Computed values

## Bi(TeO3)I in P21/c
r2SCAN+D4 results
volumetric mass density: 6.71 g/cm³
decomposition energy (negative if stable): -8 meV per atom

## trigonal Ta2V4O9 in P-3c1
r2SCAN+U results
volumetric mass density: 7.03 g/cm³

## Mg2ZnSb2 in P3m1
r2SCAN results
volumetric mass density: 4.81 g/cm³
decomposition energy (negative if stable): 19 meV per atom
cohesive energy of the solid: 2.34 eV atom⁻¹

## rhombohedral Cd3HgS2Se2 in R-3m
PBEsol results
volumetric mass density: 7.423 g/cm³
mean nearest-neighbour distance: 2.757 Å
a: 3.901 Å
lattice parameter c: 38.70 Å
average distance from the Hg site to its 6 nearest neighbors: 2.830 Å

## hexagonal TmAl3C3 in P6_3/mmc
r2SCAN results
volumetric mass density: 5.55 g/cm³
decomposition energy (negative if stable): -119 meV per atom

## a-In0.79Sn0.11Al0.1O1.555
r2SCAN+rVV10 results
remark: a learned potential made the glass
gravimetric density: 6.516 g/cm³
elastic modulus (E): 110.356 GPa
average coordination number of the cations: 5.550
mean bond distance: 2.116 Å
formation energy: -1.912 eV atom⁻¹

## triclinic AuTaSbS5 in P-1
r2SCAN+rVV10 results
volumetric mass density: 6.09 g/cm³
decomposition energy (negative if stable): 86 meV per atom
cohesive energy of the solid: 4.30 eV atom⁻¹

## tetragonal Tl2MnSnSe4 in I-42m
r2SCAN results
volumetric mass density: 6.61 g/cm³
decomposition energy (negative if stable): -6 meV per atom
cohesive energy of the solid: 3.20 eV atom⁻¹